Simulation summary

compound  symmetry  method  remark  result
Nb2Sn3S10  C2/m  PET-MAD-S 1.6+D3(BJ) (machine-learned potential)  -  unit cell volume (Z = 2) 663.7 Å³
In3AlSb2As2  Amm2  GGA-PBEsol  -  unit cell volume (16 atoms) 479.5 Å³; volume per atom 29.97 Å³
rhombohedral YInScAlO6  R3  GGA-PBE  -  unit cell volume (hexagonal axes) 353.9 Å³; number of atoms in the cell 30; volume per atom 11.80 Å³
MgZn6Te7  R3m  PET-MAD-S 1.6+D3(BJ) (machine-learned potential)  -  unit cell volume (hexagonal axes, Z = 3) 1203 Å³; volume per atom 28.64 Å³
monoclinic HfMoSn2Se8 (hafnium molybdenum tin selenide)  C2/m  r2SCAN+rVV10  -  unit cell volume 602.2 Å³; number of atoms in the cell 24; volume per atom 25.09 Å³
Rb2TeBr3Cl3  Cm  HSE12  -  unit cell volume 626.2 Å³; number of formula units Z 2
orthorhombic AuIn4 intermetallic  Ccce  r²SCAN  doubtful  unit cell volume (20 atoms) 498.7 Å³
Ba2InO3Cl  P4/nmm  SCAN+rVV10  -  unit cell volume (Z = 2) 266.1 Å³
Ge3Si3N8  Imm2  PET-MAD-S 1.6 (machine-learned potential)  -  unit cell volume 252.4 Å³; number of formula units Z 2
rhombohedral MgZnTe2 (magnesium zinc telluride)  R3m  r2SCAN+rVV10  -  unit cell volume (hexagonal axes, 12 atoms) 368.4 Å³
orthorhombic Ga4ScAl3P8 (gallium scandium aluminum phosphide)  Fmm2  PET-MAD-S 1.6 (machine-learned potential)  -  unit cell volume 1352 Å³; number of formula units Z 4
tetragonal AlBP2  P-4m2  LAK  -  unit cell volume (4 atoms) 64.37 Å³; volume per atom 16.09 Å³
hexagonal La2Cu2GeSn  P-6m2  vdW-DF3-opt2  -  unit cell volume (6 atoms) 138.7 Å³; volume per atom 23.12 Å³
orthorhombic TaNi3Cu3Ga intermetallic  Pmmm  optB88-vdW  -  unit cell volume (8 atoms) 101.0 Å³
rhombohedral HfInSeS  R3m  SevenNet-0 (machine-learned potential)  -  unit cell volume (hexagonal axes) 298.0 Å³; number of formula units Z 3
hexagonal ReC2 (rhenium carbide)  P63/mmc  PET-OMAD-S (machine-learned potential)  -  unit cell volume 55.12 Å³; number of formula units Z 2; volume per atom 9.187 Å³
rhombohedral Sr2PtO (strontium platinum oxide)  R-3m  HSE  -  unit cell volume (hexagonal axes) 268.2 Å³; number of atoms in the cell 12
tetragonal Cs2RuI6 (cesium ruthenium iodide)  I4/mmm  r2SCAN+rVV10  -  unit cell volume 724.7 Å³; number of formula units Z 2
γ-In2Se3  -  r2SCAN+rVV10  -  unit cell volume (30 atoms) 866.4 Å³
trigonal K2Ca2Ge2O7  P-31m  r²SCAN  -  unit cell volume 188.4 Å³; number of formula units Z 1
tetragonal NaAgZnSiTe4  I-4  r²SCAN  -  unit cell volume 502.8 Å³; number of atoms in the cell 16
monoclinic Sb(SeO3)F  P21/m  r2SCAN+D4  -  unit cell volume (12 atoms) 198.5 Å³
orthorhombic Pb2MgSSe2  Imm2  r²SCAN  -  unit cell volume (Z = 2) 307.3 Å³; volume per atom 25.61 Å³
cubic TiSe2 (titanium selenide)  Fd-3m  r²SCAN  -  unit cell volume 1084 Å³; number of formula units Z 16
orthorhombic GdF3 (gadolinium fluoride)  Pmmn  r²SCAN  -  unit cell volume (8 atoms) 96.08 Å³; volume per atom 12.01 Å³
rhombohedral Ra2Mg17 intermetallic  R-3m  r²SCAN  -  unit cell volume (hexagonal axes, Z = 3) 1554 Å³
monoclinic TiNb3S8 (titanium niobium sulfide)  C2/m  r2SCAN+D3(BJ)  -  unit cell volume (Z = 2) 462.3 Å³; volume per atom 19.26 Å³
orthorhombic Ti3Mn2RuSi3 (titanium manganese ruthenium silicide)  Amm2  r²SCAN  -  unit cell volume 237.6 Å³; number of formula units Z 2; volume per atom 13.20 Å³
tetragonal AgBI4  I-4  r²SCAN  -  unit cell volume 444.2 Å³; number of formula units Z 2; volume per atom 37.02 Å³
LiPd2Al  I4/mmm  r2SCAN+rVV10  -  unit cell volume (8 atoms) 106.0 Å³
PbZnSe2  R-3m  GGA-PBEsol  -  unit cell volume (hexagonal axes, 12 atoms) 275.7 Å³
tetragonal Cu2ZnTiS4 (copper zinc titanium sulfide)  I-42m  r²SCAN  -  unit cell volume (Z = 2) 301.2 Å³